Simulation summary

## baddeleyite-type hafnium dioxide, W–Ba complex (W_Hf–Ba_Hf)
r2SCAN results
remark: the host may rearrange around Ba_Hf–W_Hf(+3); the host may rearrange around Ba_Hf(+1); a lower state of Ba_Hf(+1) may be missing
binding energy of the complex for Ba_Hf⁺ + W_Hf²⁺ → (Ba_Hf–W_Hf)³⁺ (positive = bound): -0.29 eV

## hafnium zirconate (HfZrO4) [Pc], Ta–Al complex (Ta_Hf–Al_Zr), ordered alloy
PBE0 results
binding energy of the complex for Al_Zr⁰ + Ta_Hf⁺ → (Al_Zr–Ta_Hf)⁺ (positive = bound): 0.21 eV
binding energy of the complex for Al_Zr⁻ + Ta_Hf⁺ → (Al_Zr–Ta_Hf)⁰ (positive = bound): 0.34 eV
binding energy of the complex for Al_Zr⁻ + Ta_Hf⁰ → (Al_Zr–Ta_Hf)⁻ (positive = bound): 0.07 eV
binding energy of the complex for Al_Zr⁻ + Ta_Hf⁻ → (Al_Zr–Ta_Hf)²⁻ (positive = bound): -0.02 eV